First-principles data

When calcite-type MgCO3 is calculated with DFT (r2SCAN), the electron effective mass m* is 1.30 m_e.
When Nb2VCN2 in Cm is calculated with DFT-LDA, the DOS within ~0.2 eV of EF is 0.508 states/eV per atom.
When NbFeGa in Imma is calculated with DFT (r2SCAN), the resistivity–mean free path product along the worst axis is 16.1 ×10⁻¹⁶ Ω m² and the transport spin polarisation is 13 %.
When BaSrMgSbAs in Cmc2_1 is calculated with r²SCAN+rVV10, the per-atom electron population of the occupied Ba(5p) states is 6.0, the Ba 5p-band center vs. VBM (occupied states) is -13.29 eV, the per-atom electron population of the occupied Sb(5s) states is 1.8, the Sb 5s-band center vs. VBM (occupied states) is -8.27 eV, the per-atom electron population of the occupied Sb(5p) states is 4.9 and the Sb 5p-band center vs. VBM (occupied states) is -1.39 eV.
We ran DFT (r2SCAN) on La8ScIn2 in Immm and found that its bulk modulus K is 35 GPa.
When As2Se3 in R-3m is calculated with HSE06 with spin–orbit coupling, the thermopower S (undoped, a direction, 600 K) is -288 μV K⁻¹, the thermopower S (undoped, a direction, 900 K) is -193 μV K⁻¹, the intrinsic Seebeck coefficient along the c axis at 600 K is 355 μV K⁻¹ and the intrinsic Seebeck coefficient along the c axis at 900 K is 198 μV K⁻¹.
When Sn_Se in 2H-WSe2 in P6_3/mmc is calculated with r²SCAN+rVV10 with HSE06 band edges, the no. of unpaired electrons for defect charge +1 is 1, the no. of unpaired electrons for defect charge -1 is 1 and the no. of unpaired electrons for defect charge -2 is 0.00.
When CsPrCdTe3 in Cmcm is calculated with r²SCAN+rVV10, the principal component of the electric field gradient at the cesium site is 1.79 ×10²¹ V/m², the ηQ(Cs) is 0.37, the magnitude of CQ(Cs) is 0.148 MHz, the frequency of the uppermost Cs NQR line is 0.031 MHz, the principal component of the electric field gradient at the cadmium site is -5.40 ×10²¹ V/m² and the ηQ(Cd) is 0.35.
We ran DFT (r2SCAN) on Ba2GaNbO6 in Fm-3m and found that its bulk modulus K is 169 GPa.
When SrTmNpO6 in P-31c is calculated with DFT (r2SCAN), the electron DOS mass mde is 32 m_e, the effective conduction band density of states (300 K) is 4.6e+21 cm^-3, the energy offset of the second conduction band from the first is 0.00 eV, the hole eff. mass is 4.9 m_e, the effective hole mass for density of states calculations is 7.6 m_e and the valence band effective density of states Nv at 300 K is 5.3e+20 cm^-3.
We ran r²SCAN+U on Mn2FeF8 in I-42m and found that its net magnetic moment μ is 0.36 Bohr magnetons per atom.
When TlAgMoO4 in P21/m is calculated with DFT (r2SCAN), the electron DOS mass mde is 1.8 m_e, the effective conduction band density of states (300 K) is 6e+19 cm^-3, the energy offset of the second conduction band from the first is 0.21 eV, the hole eff. mass is 1.6 m_e, the effective hole mass for density of states calculations is 2.8 m_e and the valence band effective density of states Nv at 300 K is 1.2e+20 cm^-3.
When Ca3GaAs3 in Pnma is calculated with DFT (r2SCAN), the ρ_calc is 4.01 g/cc, the E_hull (compound itself excluded from the hull) is -22 meV/atom and the E_coh per atom is 3.73 eV atom⁻¹. As measured, it has a density of 4.02 g/cm³ (orthorhombic, calculated from X-ray cell).
We ran r²SCAN shifted to the HSE06 gap on YScO3 in R-3 and found that its static refractive index n(0) is 1.95, its electronic contribution to the dielectric constant is 3.80, its refractive index at 589 nm is 1.98, its long-wavelength birefringence is 0.053, its Δn at 589 nm is 0.056 and its Abbe's number is 43.
We ran PET-OMat-S (machine-learned potential) on CuAgIn2S4 in I-4 and found that its lowest zone-center optical phonon frequency (negative if imaginary) is 42.02 cm⁻¹.
We ran DFT (PBEsol) on V7Cu in I4/mmm (remark: without LO-TO splitting) and found that its maximum zone-center phonon frequency (no LO-TO splitting) is 305 cm⁻¹.